Calculated properties

## Y$_2$Se$_3$, neutral V$_\text{Se}$ center (6-fold site) in a sheet, supercell size: 35 atoms
DFT (PBE) results
height between the outermost atoms: 6.487 Å
mean outward shift of the defect site's first shell of neighbours: 0.004 Å
largest shift of a host atom: 0.064 Å

## CsLuTe$_2$ in R$\bar{3}$m, rhombohedral
r²SCAN, of the electrons alone, at long wavelengths results
refractive index: 2.425
birefringence: 0.267

## HfGa$_4$ in P4/nmm, tetragonal
DFT (PBE) results
density: 8.54 g/cm³
energy above competing phases: 11 meV/atom
cohesive energy: 3.67 eV/atom
states at Fermi level: 0.32 per eV per atom

## Na4HI3 in Pm-3m
PET-OMAD-S (machine-learned potential) results
elastic Debye temperature: 185.4 K